Ca2ZnSn (P4/mmm) was studied in PBEsol, where its bulk modulus K equals 40 GPa.

NbNi<sub>6</sub>Ga (P4/mmm) was studied in r2SCAN, where its V<sub>zz</sub> at the Nb nucleus equals 2.30 ×10²¹ V/m², its asymmetry parameter of the electric field gradient at Nb equals 0.00, its abs(C<sub>Q</sub>) for Nb equals 17.8 MHz, its highest zero-field quadrupole resonance frequency of the Nb nuclei equals 2.96 MHz, its V<sub>zz</sub> at the Ga nucleus equals 0.19 ×10²¹ V/m² and its asymmetry parameter of the electric field gradient at Ga equals 0.00.

Within r2SCAN, SrCu2GeS4 (P3221) is found to have a κ<sub>L</sub> along a at 300 K (BTE, r2SCAN) of 1.77 W/(m K), a phonon thermal conductivity along b at 300 K from r²SCAN Boltzmann transport calculations of 1.77 W/(m K), a lattice thermal conductivity κ<sub>L</sub> in the c direction at 300 K from the phonon BTE with the r2SCAN functional of 1.66 W/(m K), a Λ at κ<sub>cum</sub>/κ<sub>L</sub> = 0.5 (r2SCAN phonon BTE, 300 K) of 50.7 nm, an average lattice thermal conductivity κ<sub>L</sub> at 300 K without isotope scattering (Boltzmann transport equation, r2SCAN) of 1.74 W/(m K) and a fractional four-phonon contribution to the inverse lifetime of heat-carrying phonons at 300 K from Boltzmann transport theory at the r2SCAN level of 8.1 %.

Substitutional O on the P site in Be<sub>2</sub>SnGeP<sub>4</sub> (I-4) was studied in r²SCAN with HSE06 band edges, where its number of unpaired electrons (q = +1) equals 0.00, its number of unpaired electrons (q = 0) equals 1 and its number of unpaired electrons (q = -1) equals 0.00.

Within PBEsol, MgV<sub>4</sub>GaC<sub>2</sub>(11-20) surface (P-6m2) (slab thickness = 5.8 Å) is found to have a specific surface energy of 2.82 J m⁻².

Within r2SCAN, TaVRhIr (I-4m2) is found to have a V<sub>zz</sub> at the V nucleus of -0.38 ×10²¹ V/m² and an asymmetry parameter of the electric field gradient at V of 0.88.

Fe<sub>2</sub>Pd<sub>7</sub> (Fmmm) (AFM, alternating (010) planes) was studied in PBEsol, where its density equals 11.28 g cm⁻³ and its nearest-neighbor distance averaged over all atoms equals 2.643 Å.

MgCO<sub>3</sub> (P321) was studied in r2SCAN, where its average Bader volume of Mg equals 4.9 Å³, its average Bader volume of C equals 2.8 Å³ and its average Bader volume of O equals 13.1 Å³.

C<sub>20</sub>H<sub>19</sub>F (P-1) was studied in r²SCAN+rVV10 shifted to the HSE06 gap, where its direct absorption edge (α = 1 μm⁻¹) equals 3.93 eV, its theoretical excess of the optical onset over the energy gap equals 0.06 eV, its direct absorption edge (α = 10 μm⁻¹) equals 4.02 eV, its direct optical absorption coefficient α at λ = 589 nm equals 0.00 per μm and its η<sub>max</sub> of an ideal 0.5 μm thick solar cell (direct transitions only) equals 0.1 %.

Within r2SCAN, Ba<sub>5</sub>CaAu<sub>4</sub> (C2/m) is found to have a volume of 41.7 Å³ per atom.

CuAlSiSe<sub>4</sub> (I-4) was studied in r2SCAN (remark: signs depend on the cell's orientation), where its piezoelectric coefficient d<sub>14</sub> equals -0.9 pC/N, its piezoelectric coefficient d<sub>15</sub> equals 1.1 pC/N, its piezoelectric coefficient d<sub>31</sub> equals 1.4 pC/N and its piezoelectric coefficient d<sub>36</sub> equals -3.4 pC/N.

the junction between ZnO and Mg<sub>0.0625</sub>Cd<sub>0.0625</sub>Zn<sub>0.875</sub>O, coherently strained to (10−10)-oriented ZnO was studied in HSE06 with spin–orbit coupling (remark: this method failed a lab check: barrier for holes), where its valence-band offset (ZnO minus Mg<sub>0.0625</sub>Cd<sub>0.0625</sub>Zn<sub>0.875</sub>O) equals 0.0342 eV.

Within r2SCAN, CaLa<sub>2</sub>S<sub>4</sub>(100) surface (I-42d) (same facet, different termination) is found to have a specific surface energy of 0.74 J m⁻².

Within rVV10, NbPt<sub>3</sub>S<sub>6</sub>Se<sub>2</sub> (P3m1) is found to have a DOS near E<sub>F</sub> (about ±0.4 eV) of 0.281 states/eV per atom.

N-type carriers in BiSb<sub>3</sub>Te<sub>6</sub> (R3m) was studied in HSE06 with spin–orbit coupling, where its thermopower at 900 K for a doping level of 1e+20 cm⁻³ equals -110 uV/K.

Within r2SCAN, Fe<sub>14</sub>GaGe (P4/mmm) is found to have a highest magnetic moment on any atom of 2.95 μ_B, a μ<sub>0M</sub> of 2.23 T, a magnitude of the spin polarization at the Fermi level of 39 % and an E(lowest non-FM order) − E(FM) of 50 meV per magnetic atom.

Within MACE-MPA-0 (machine-learned potential), thortveitite-type Sc2Ge2O7 (C2/m) is found to have a volume of 12.9 Å³ per atom.

VMo<sub>3</sub>Ga<sub>2</sub>C<sub>2</sub> (P3m1) was studied in r2SCAN, where its volume equals 12.9 Å³ per atom.

F on Te's site in NiAs-type MgTe (P63/mmc) (in the growth that favours it most) was studied in r²SCAN+rVV10 with HSE06 band edges, where its formation energy (charge +1, Fermi level at VBM) equals 0.10 eV and its formation energy (charge 0, Fermi level at VBM) equals 1.60 eV.

NaAtBr<sub>2</sub> (R-3m) was studied in r²SCAN+rVV10, where its formation energy relative to the convex hull equals 48 meV per atom, its density equals 4.49 g cm⁻³ and its SOC-corrected formation energy equals -0.958 eV/atom.

Within r2SCAN, ScPt<sub>9</sub>Sb<sub>2</sub> (P4/mmm) is found to have a V<sub>zz</sub> at the Sc nucleus of 0.11 ×10²¹ V/m², an asymmetry parameter of the electric field gradient at Sc of 0.00, an abs(C<sub>Q</sub>) for Sc of 0.610 MHz, a highest zero-field quadrupole resonance frequency of the Sc nuclei of 0.131 MHz, a V<sub>zz</sub> at the Sb nucleus of 2.65 ×10²¹ V/m² and an asymmetry parameter of the electric field gradient at Sb of 0.00.

Within r²SCAN with HSE06 band edges, Ge(001) contacted by Hf<sub>5</sub>Sn<sub>3</sub> (remark: this method failed its lab check) is found to have a barrier height Φ<sub>Bn</sub> of 0.61 eV and a barrier height Φ<sub>Bp</sub> of 0.04 eV.

Within r2SCAN, La<sub>2</sub>MgNbO<sub>6</sub> (R-3) is found to have a band gap pressure coefficient of 3.1 meV/GPa, a theoretical band gap volume deformation potential of -0.49 eV, a theoretical hydrostatic deformation potential of the lowest direct gap (dE/d ln V) of -1.02 eV, a logarithmic derivative of the magnetic moment with respect to volume of 0.24 and a bulk modulus −V(∂P/∂V) of 159 GPa.

Cr<sub>4</sub>Rh<sub>3</sub>Ir<sub>2</sub> (C2/m) was studied in r2SCAN, where its magnetization M equals 0.00 Bohr magnetons per atom.